- VO [#57]: DFT (r2SCAN) largest atom-resolved magnetic moment 1.97 μB, saturation magnetization 0.00 T, lowest energy among non-FM spin configurations, referenced to FM -501 meV per magnetic atom